{"compound": "Ag2MgGeS4", "space_group": "Pmn21", "method": "r2SCAN", "Vzz(Ge) [×10²¹ V/m²]": 0.99, "η of the EFG at Ge": 0.35, "absolute value of eQV_zz/h at the germanium nucleus [MHz]": 4.70, "maximum germanium nuclear quadrupole resonance (NQR) frequency [MHz]": 0.775}
{"compound": "tetragonal Ga2GeTe4", "space_group": "I-42m, tetragonal", "method": "r2SCAN+rVV10", "Vzz(Ga) [×10²¹ V/m²]": 0.53, "η of the EFG at Ga": 0.00, "absolute value of eQV_zz/h at the gallium nucleus [MHz]": 2.20, "maximum gallium nuclear quadrupole resonance (NQR) frequency [MHz]": 1.10, "Vzz(Ge) [×10²¹ V/m²]": -1.74, "η of the EFG at Ge": 0.00}
{"compound": "monoclinic NpS2Br2", "space_group": "C2/m, monoclinic", "method": "r2SCAN+rVV10", "Vzz(Br) [×10²¹ V/m²]": -9.32, "η of the EFG at Br": 0.69, "absolute value of eQV_zz/h at the bromine nucleus [MHz]": 69.5, "maximum bromine nuclear quadrupole resonance (NQR) frequency [MHz]": 37.4}
{"compound": "orthorhombic Sr3TaAs4", "space_group": "Pnma, orthorhombic", "method": "r2SCAN+rVV10", "Vzz(Ta) [×10²¹ V/m²]": 12.7, "η of the EFG at Ta": 0.25, "absolute value of eQV_zz/h at the tantalum nucleus [MHz]": 975, "maximum tantalum nuclear quadrupole resonance (NQR) frequency [MHz]": 208}
{"compound": "tetragonal Ni14SnSb", "space_group": "P4/mmm, tetragonal", "method": "r2SCAN", "Vzz(Sn) [×10²¹ V/m²]": 2.05, "η of the EFG at Sn": 0.00, "Vzz(Sb) [×10²¹ V/m²]": 2.82, "η of the EFG at Sb": 0.00, "absolute value of eQV_zz/h at the antimony nucleus [MHz]": 37.1, "maximum antimony nuclear quadrupole resonance (NQR) frequency [MHz]": 11.1}
{"compound": "SnTa3S8", "space_group": "P63mc", "method": "r2SCAN", "Vzz(Sn) [×10²¹ V/m²]": -3.04, "η of the EFG at Sn": 0.00, "Vzz(Ta) [×10²¹ V/m²]": 12.4, "η of the EFG at Ta": 0.60, "absolute value of eQV_zz/h at the tantalum nucleus [MHz]": 952, "maximum tantalum nuclear quadrupole resonance (NQR) frequency [MHz]": 196}
{"compound": "orthorhombic La2(CN2)NCl", "space_group": "Cmmm, orthorhombic", "method": "r2SCAN", "Vzz(C) [×10²¹ V/m²]": -4.00, "η of the EFG at C": 0.05, "Vzz(Cl) [×10²¹ V/m²]": 1.47, "η of the EFG at Cl": 0.06, "absolute value of eQV_zz/h at the chlorine nucleus [MHz]": 2.91, "maximum chlorine nuclear quadrupole resonance (NQR) frequency [MHz]": 1.45}
{"compound": "orthorhombic TlSO2Br", "space_group": "Pmmn, orthorhombic", "method": "r2SCAN+rVV10", "Vzz(Br) [×10²¹ V/m²]": 9.68, "η of the EFG at Br": 0.48, "absolute value of eQV_zz/h at the bromine nucleus [MHz]": 72.3, "maximum bromine nuclear quadrupole resonance (NQR) frequency [MHz]": 37.5, "Vzz(O) [×10²¹ V/m²]": -9.57, "η of the EFG at O": 0.44}
{"compound": "MnInTaO6", "space_group": "P42nm", "method": "r2SCAN+U", "Vzz(Mn) [×10²¹ V/m²]": 0.50, "η of the EFG at Mn": 0.81, "absolute value of eQV_zz/h at the manganese nucleus [MHz]": 3.99, "maximum manganese nuclear quadrupole resonance (NQR) frequency [MHz]": 1.09, "Vzz(In) [×10²¹ V/m²]": 5.31, "η of the EFG at In": 0.08}
{"compound": "orthorhombic La3Cu2Zn2Si4", "space_group": "Immm, orthorhombic", "method": "r2SCAN", "Vzz(Cu) [×10²¹ V/m²]": -1.33, "η of the EFG at Cu": 0.49, "absolute value of eQV_zz/h at the copper nucleus [MHz]": 7.07, "maximum copper nuclear quadrupole resonance (NQR) frequency [MHz]": 3.68, "Vzz(Zn) [×10²¹ V/m²]": 4.07, "η of the EFG at Zn": 0.44}
{"compound": "orthorhombic Cs2TlCuBr5", "space_group": "Cmc2_1, orthorhombic", "method": "r2SCAN+U+rVV10", "Vzz(Tl) [×10²¹ V/m²]": -8.33, "η of the EFG at Tl": 0.46, "Vzz(Cu) [×10²¹ V/m²]": 1.64, "η of the EFG at Cu": 0.35, "absolute value of eQV_zz/h at the copper nucleus [MHz]": 8.74, "maximum copper nuclear quadrupole resonance (NQR) frequency [MHz]": 4.46}
{"compound": "triclinic Sn2Se3S", "space_group": "P-1, triclinic", "method": "r2SCAN+rVV10", "Vzz(S) [×10²¹ V/m²]": -6.00, "η of the EFG at S": 0.02, "absolute value of eQV_zz/h at the sulfur nucleus [MHz]": 10.1, "maximum sulfur nuclear quadrupole resonance (NQR) frequency [MHz]": 5.03}
{"compound": "rhombohedral Sc2PTe2", "space_group": "R-3m, rhombohedral", "method": "r2SCAN+rVV10", "Vzz(Te) [×10²¹ V/m²]": -14.2, "η of the EFG at Te": 0.00}
{"compound": "monoclinic MgIn2Bi2", "space_group": "Cm, monoclinic", "method": "r2SCAN+rVV10", "Vzz(Mg) [×10²¹ V/m²]": 1.00, "η of the EFG at Mg": 0.51, "absolute value of eQV_zz/h at the magnesium nucleus [MHz]": 4.79, "maximum magnesium nuclear quadrupole resonance (NQR) frequency [MHz]": 1.37}
{"compound": "triclinic C11H11NO4S", "space_group": "P-1, triclinic", "method": "r2SCAN+rVV10", "Vzz(N) [×10²¹ V/m²]": -11.2, "η of the EFG at N": 0.09, "absolute value of eQV_zz/h at the nitrogen nucleus [MHz]": 5.51, "maximum nitrogen nuclear quadrupole resonance (NQR) frequency [MHz]": 4.26, "Vzz(S) [×10²¹ V/m²]": 3.51, "η of the EFG at S": 0.14}
{"compound": "orthorhombic Mg2SnGeN4", "space_group": "Pmn2_1, orthorhombic", "method": "r2SCAN", "Vzz(Mg) [×10²¹ V/m²]": -0.86, "η of the EFG at Mg": 0.50, "absolute value of eQV_zz/h at the magnesium nucleus [MHz]": 4.15, "maximum magnesium nuclear quadrupole resonance (NQR) frequency [MHz]": 1.19, "Vzz(Sn) [×10²¹ V/m²]": 4.16, "η of the EFG at Sn": 0.30}
{"compound": "CsTl(SO4)2", "space_group": "R-3", "method": "r2SCAN", "Vzz(Cs) [×10²¹ V/m²]": 5.92, "η of the EFG at Cs": 0.00, "absolute value of eQV_zz/h at the cesium nucleus [MHz]": 0.491, "maximum cesium nuclear quadrupole resonance (NQR) frequency [MHz]": 0.105, "Vzz(Tl) [×10²¹ V/m²]": -3.04, "η of the EFG at Tl": 0.00}
{"compound": "tetragonal LiNi2P2", "space_group": "I4/mmm, tetragonal", "method": "r2SCAN", "Vzz(Li) [×10²¹ V/m²]": -0.03, "Vzz(Ni) [×10²¹ V/m²]": 0.72, "η of the EFG at Ni": 0.00, "absolute value of eQV_zz/h at the nickel nucleus [MHz]": 2.82, "maximum nickel nuclear quadrupole resonance (NQR) frequency [MHz]": 1.41, "Vzz(P) [×10²¹ V/m²]": 3.09}
{"compound": "orthorhombic Ca2Pd2ZnAl", "space_group": "Ibam, orthorhombic", "method": "r2SCAN", "Vzz(Ca) [×10²¹ V/m²]": 0.90, "η of the EFG at Ca": 0.12, "absolute value of eQV_zz/h at the calcium nucleus [MHz]": 0.887, "maximum calcium nuclear quadrupole resonance (NQR) frequency [MHz]": 0.190, "Vzz(Pd) [×10²¹ V/m²]": 0.71, "η of the EFG at Pd": 0.80}
{"compound": "orthorhombic HfNiAu", "space_group": "Cmcm, orthorhombic", "method": "r2SCAN", "Vzz(Ni) [×10²¹ V/m²]": -2.98, "η of the EFG at Ni": 0.30}
{"compound": "orthorhombic YRhC2", "space_group": "Amm2, orthorhombic", "method": "r2SCAN", "Vzz(Y) [×10²¹ V/m²]": -1.04, "η of the EFG at Y": 0.15, "Vzz(Rh) [×10²¹ V/m²]": 18.9, "η of the EFG at Rh": 0.13, "Vzz(C) [×10²¹ V/m²]": -3.44, "η of the EFG at C": 0.44}
{"compound": "AgNO3", "space_group": "R3m", "method": "r2SCAN", "Vzz(Ag) [×10²¹ V/m²]": 6.39, "η of the EFG at Ag": 0.00, "Vzz(N) [×10²¹ V/m²]": -0.80, "η of the EFG at N": 0.00, "absolute value of eQV_zz/h at the nitrogen nucleus [MHz]": 0.394, "maximum nitrogen nuclear quadrupole resonance (NQR) frequency [MHz]": 0.296}
{"compound": "monoclinic WNi2Ir2", "space_group": "C2/m, monoclinic", "method": "r2SCAN", "Vzz(W) [×10²¹ V/m²]": 12.5, "η of the EFG at W": 0.61, "Vzz(Ni) [×10²¹ V/m²]": 1.26, "η of the EFG at Ni": 0.51, "absolute value of eQV_zz/h at the nickel nucleus [MHz]": 4.96, "maximum nickel nuclear quadrupole resonance (NQR) frequency [MHz]": 2.58}
{"compound": "tetragonal LuBi2O4Br", "space_group": "P4/mmm, tetragonal", "method": "r2SCAN", "Vzz(Br) [×10²¹ V/m²]": 5.22, "η of the EFG at Br": 0.00, "absolute value of eQV_zz/h at the bromine nucleus [MHz]": 39.0, "maximum bromine nuclear quadrupole resonance (NQR) frequency [MHz]": 19.5}
{"compound": "trigonal Li2ZnS2", "space_group": "P3m1, trigonal", "method": "r2SCAN", "Vzz(Zn) [×10²¹ V/m²]": -1.24, "η of the EFG at Zn": 0.00, "absolute value of eQV_zz/h at the zinc nucleus [MHz]": 3.66, "maximum zinc nuclear quadrupole resonance (NQR) frequency [MHz]": 1.10}
{"compound": "TlNiBr3", "space_group": "Pnma", "method": "r2SCAN+U+rVV10", "Vzz(Tl) [×10²¹ V/m²]": -5.85, "η of the EFG at Tl": 0.24, "Vzz(Ni) [×10²¹ V/m²]": -1.75, "η of the EFG at Ni": 0.05, "absolute value of eQV_zz/h at the nickel nucleus [MHz]": 6.87, "maximum nickel nuclear quadrupole resonance (NQR) frequency [MHz]": 3.44}
{"compound": "tetragonal Sr2InGa2", "space_group": "P4/mbm, tetragonal", "method": "r2SCAN", "Vzz(Sr) [×10²¹ V/m²]": 3.45, "η of the EFG at Sr": 0.57, "absolute value of eQV_zz/h at the strontium nucleus [MHz]": 25.5, "maximum strontium nuclear quadrupole resonance (NQR) frequency [MHz]": 4.13, "Vzz(In) [×10²¹ V/m²]": -5.04, "η of the EFG at In": 0.00}
{"compound": "tetragonal MgBeSn2P4", "space_group": "I-4, tetragonal", "method": "r2SCAN", "Vzz(Mg) [×10²¹ V/m²]": -0.43, "η of the EFG at Mg": 0.00, "absolute value of eQV_zz/h at the magnesium nucleus [MHz]": 2.05, "maximum magnesium nuclear quadrupole resonance (NQR) frequency [MHz]": 0.614, "Vzz(Be) [×10²¹ V/m²]": 0.013, "η of the EFG at Be": 0.00}
{"compound": "monoclinic ReSbOF9", "space_group": "P2_1/c, monoclinic", "method": "r2SCAN+rVV10", "Vzz(Re) [×10²¹ V/m²]": 47.9, "η of the EFG at Re": 0.86, "absolute value of eQV_zz/h at the rhenium nucleus [MHz]": 2246, "maximum rhenium nuclear quadrupole resonance (NQR) frequency [MHz]": 608, "Vzz(Sb) [×10²¹ V/m²]": -12.7, "η of the EFG at Sb": 0.86}
{"compound": "monoclinic Ba3LuSb3", "space_group": "C2/c, monoclinic", "method": "r2SCAN+rVV10", "Vzz(Lu) [×10²¹ V/m²]": 6.22, "η of the EFG at Lu": 0.46, "absolute value of eQV_zz/h at the lutetium nucleus [MHz]": 525, "maximum lutetium nuclear quadrupole resonance (NQR) frequency [MHz]": 110}
{"compound": "Nb2AuC", "space_group": "R-3m", "method": "r2SCAN", "Vzz(Nb) [×10²¹ V/m²]": 3.57, "η of the EFG at Nb": 0.00, "absolute value of eQV_zz/h at the niobium nucleus [MHz]": 27.7, "maximum niobium nuclear quadrupole resonance (NQR) frequency [MHz]": 4.61}
{"compound": "Li2VBr2Cl2", "space_group": "Cmmm", "method": "r2SCAN+U", "Vzz(Li) [×10²¹ V/m²]": 0.008, "η of the EFG at Li": 0.06, "absolute value of eQV_zz/h at the lithium nucleus [MHz]": 0.0077, "maximum lithium nuclear quadrupole resonance (NQR) frequency [MHz]": 0.0038, "Vzz(V) [×10²¹ V/m²]": -0.31, "η of the EFG at V": 0.83}